Computed values

trigonal TaRe$_2$ (space group No. 164) / r2SCAN meta-GGA / spin polarisation of the current, negative for the minority spin 0.0 % / lowest plasma frequency of any direction 7.62 eV / highest plasma frequency of any direction 8.23 eV / mean product of resistivity and mean free path 6.1 10⁻¹⁶ Ω m² / resistivity times mean free path, along the best axis 5.8 10⁻¹⁶ Ω m² / resistivity times mean free path, along the worst axis 6.9 10⁻¹⁶ Ω m²
rhombohedral RbO$_3$Cl (space group No. 160) / GW (G0W0@PBE) (remark: doubtful: the step to a band edge, which was taken from another method's bands, may not hold here) / calculated smallest direct gap 8.640 eV
SrLaFeO4 (space group P4/mmm) / r2SCAN linear response, Monte Carlo / Néel temperature by linear response 632 K; vs lab value: SrLaFeO4 (K2NiF4 type, I4/mmm): Néel temperature 380 K
monoclinic Al$_3$BO$_6$ (space group No. 8) / r2SCAN meta-GGA / density 2.97 g/cm³ / energy above competing phases 21 meV/atom / cohesive energy 6.52 eV/atom
Ag3ICl2 (space group Cmcm) / GGA-PBEsol / net moment 0.00 μB/atom
orthorhombic Sc$_2$FeCo$_3$P$_2$ (space group No. 38) / GGA-PBE / density 5.90 g/cm³ / energy above competing phases 72 meV/atom / cohesive energy 5.21 eV/atom / states at Fermi level 0.56 per eV per atom
orthorhombic cesium tetrafluoroaurate (space group No. 71) / r2SCAN+rVV10 / density 6.25 g/cm³ / energy above competing phases -116 meV/atom / cohesive energy 3.35 eV/atom
triclinic InGaS$_2$ (space group No. 2) / r2SCAN+rVV10 / static permittivity 12.5
tetragonal TiRhPt$_2$ (space group No. 123) / r2SCAN meta-GGA / volume 14.6 Å³/atom
tetragonal KAuTe$_2$ (space group No. 127) / r2SCAN meta-GGA / calculated band gap 0.88 eV
3R-calcium disilicide / rev-vdW-DF2 / density of states within about 0.2 eV of the Fermi level 0.225 states/eV per atom / mean Fermi velocity 4.110 10⁵ m/s
cubic NaLiF$_2$ (space group No. 227) / HSE06 hybrid DFT / calculated band gap 9.60 eV
orthorhombic MnFe$_2$Pt$_3$Ni$_6$ (space group No. 25) / GGA-PBE / density of states within about 0.4 eV of the Fermi level 0.845 states/eV per atom / spin polarisation near the Fermi level -33.18 % / largest spin moment on one atom 3.448 μB
ullmannite-type PdSbS (space group No. 198) / HSEsol / calculated band gap 0.00 eV
hexagonal molybdenum phosphide, uniaxial strain ε = -1.5% along [1$\bar{1}$00] / DFT-LDA / density of states within about 0.2 eV of the Fermi level 0.376 states/eV per atom / mean Fermi velocity 6.404 10⁵ m/s / Drude plasma energy (mean over directions) 5.620 eV / resistivity times mean free path, ρλ (mean over directions) 10.95 10⁻¹⁶ Ω m² / energy relative to the unstrained cell 3.096 meV/atom / uniaxial stress, positive in tension -4.712 GPa
D019 trititanium aluminide, at p = 4.5 GPa / GGA-PBEsol / lowest optical phonon at the zone centre (negative if imaginary) 144.5 cm⁻¹